Task: estimate the DFT-r2SCAN result for BiMnRuO6 (P-31c, trigonal).
Answer: unit-cell volume 219.1 Å³ and number of formula units Z 2

Q: What does PET-MAD-S 1.6 (machine-learned potential) give for AgCuPdAl (F-43m, cubic)?
A: The volume of the unit cell (Z = 4) is 228.3 Å³.

Task: estimate the DFT-PBEsol result for Ga3ScO6 (R3).
Answer: cell volume (hexagonal axes, Z = 3) 305.9 Å³

Q: What does PET-OMAD-S (machine-learned potential) give for MgHgSi2P4 (I-4)?
A: The volume of the conventional unit cell is 332.1 Å³ and the number of formula units Z is 2.

Task: estimate the DFT-PBEsol result for Hg2ZnTe3 (I4/mmm, tetragonal).
Answer: unit-cell volume (12 atoms) 308.6 Å³

Q: What does PET-OMat-S (machine-learned potential) give for In2Al2P3As (Amm2, orthorhombic)?
A: The conventional cell volume is 385.7 Å³, the number of formula units Z is 2 and the volume per atom is 24.11 Å³.

Q: What does r2SCAN+rVV10 give for Ca3In2As4 (Pnnm, orthorhombic)?
A: The unit cell volume (Z = 2) is 458.6 Å³.

Q: What does DFT-PBE give for GeSi2 (Imma, orthorhombic)?
A: The volume of the conventional unit cell is 258.3 Å³ and the number of atoms in the cell is 12.

Task: estimate the DFT-PBE result for Pt3ZnO6 (Cmmm).
Answer: cell volume (Z = 2) 231.4 Å³

Q: What does DFT-r2SCAN give for NaLiCuH3 (P21/m)?
A: The unit cell volume is 136.9 Å³, the number of atoms in the cell is 12 and the volume per atom is 11.41 Å³.

Q: What does DFT-PBEsol give for SnGeSe4 (I-4, tetragonal)?
A: The volume of the unit cell is 343.3 Å³ and the number of formula units Z is 2.

Q: What does PET-OMAD-S (machine-learned potential) give for Sn7Ge (P-43m, cubic)?
A: The volume of the unit cell is 265.5 Å³ and the number of formula units Z is 1.

Task: estimate the SevenNet-0 (machine-learned potential) result for HfTiSi2O8 (I-4, tetragonal).
Answer: volume of the conventional unit cell 227.1 Å³ and number of formula units Z 2

Q: What does DFT-PBEsol give for lithium hexafluorohafnate (P-31m, trigonal)?
A: The conventional cell volume (Z = 1) is 97.80 Å³.

Q: What does PET-OMat-S+D3(BJ) (machine-learned potential) give for HfSSe (Cm, monoclinic)?
A: The volume of the conventional unit cell (24 atoms) is 552.4 Å³.

Task: estimate the DFT-HSE06 result for RuPd3Pt2Si3 (Amm2, orthorhombic).
Answer: unit-cell volume (Z = 2) 254.8 Å³ and volume per atom 14.15 Å³

Task: estimate the PBEsol+D3(BJ) result for KTlS2 (P-6m2).
Answer: unit-cell volume 107.8 Å³ and number of formula units Z 1

Task: estimate the DFT-HSE06 result for TiMo5 (Cmmm).
Answer: conventional cell volume (Z = 2) 184.5 Å³

Task: estimate the DFT-HSE06 result for beryllium iodide (I4_1/acd, tetragonal) (remark: it relaxed far from the starting structure).
Answer: unit cell volume (96 atoms) 3615 Å³

Task: estimate the PET-OMat-S (machine-learned potential) result for Be2GeSiBi4 (I-4).
Answer: volume of the conventional unit cell 458.2 Å³ and number of formula units Z 2

Q: What does DFT-r2SCAN give for YIr3P (I4mm, tetragonal)?
A: The conventional cell volume is 165.9 Å³ and the number of formula units Z is 2.

Q: What does DFT-HSE06 give for LiFeGeO4 (R3, rhombohedral)?
A: The unit cell volume (hexagonal axes) is 1619 Å³, the number of atoms in the cell is 126 and the volume per atom is 12.85 Å³.

Task: estimate the DFT-PBEsol result for Pt3MgO6 (Cmmm, orthorhombic).
Answer: cell volume V (Z = 2) 222.3 Å³

Task: estimate the DFT-r2SCAN result for Zr2InN (P63/mmc).
Answer: unit cell volume 139.8 Å³ and number of atoms in the cell 8

Task: estimate the PET-MAD-S 1.6 (machine-learned potential) result for In8P7As (Cm, monoclinic).
Answer: volume of the conventional unit cell 833.5 Å³, number of formula units Z 2 and volume per atom 26.05 Å³

Task: estimate the DFT (LDA) result for ordered CdSe0.5Te0.5 (R3m, rhombohedral).
Answer: cell volume (hexagonal axes, 12 atoms) 362.9 Å³

Q: What does DFT-PBEsol give for NaLiSe2 (P6_3/mmc, hexagonal)?
A: The unit cell volume is 172.6 Å³, the number of formula units Z is 2 and the volume per atom is 21.58 Å³.

Q: What does EAM (force field) give for MoPt3Cu2 (P4/mmm)?
A: The unit cell volume (Z = 1) is 82.89 Å³.

Task: estimate the PET-OMat-S (machine-learned potential) result for ordered MgS0.5Te0.5 (Cm, monoclinic).
Answer: volume of the unit cell 452.0 Å³, number of atoms in the cell 16 and volume per atom 28.25 Å³

Q: What does DFT-r2SCAN give for TlCoNbSe3 (P2_1/m, monoclinic)?
A: The unit cell volume is 279.1 Å³ and the number of atoms in the cell is 12.

Q: What does r2SCAN+D4 give for ordered ZrPtGe0.5Si0.5 (P2_1/m, monoclinic)?
A: The conventional cell volume (12 atoms) is 199.6 Å³.

Task: estimate the DFT-PBEsol result for Sr3In3SnGe2H3 (R3, rhombohedral).
Answer: unit cell volume (hexagonal axes) 790.1 Å³ and number of atoms in the cell 36